Calculated properties

Calculations on CaY2Rh9 (R-3m, rhombohedral) with r²SCAN yield a mean Bader basin volume (Ca) of 12.7 Å³, a mean Bader basin volume (Y) of 14.6 Å³ and a mean Bader basin volume (Rh) of 18.2 Å³.